Calculated properties

| crystal | space group | theory | result |
|---|---|---|---|
| Ga₄BNP₄ | No. 8 | DFT-HSE06 | ΔH_f -0.3 eV atom⁻¹ |
| In₂SnBr₆ (indium tin bromide) | No. 146 | r2SCAN+rVV10 shifted to the HSE06 gap | refractive index at 589 nm (E ⊥ c) 2.27; refractive index along the c axis at 589 nm 2.26 |
| NiMnO(BO₃) | No. 7 | r2SCAN+U | V/N 10 Å³ per atom |
| Ti-Pd-Pt compound Ti₂PdPt₉ | No. 123 | DFT-r2SCAN | elastic stiffness C11 347 GPa; elastic stiffness C12 205 GPa; elastic stiffness C13 202 GPa; elastic stiffness C33 349 GPa; elastic stiffness C44 108 GPa; elastic stiffness C66 125 GPa |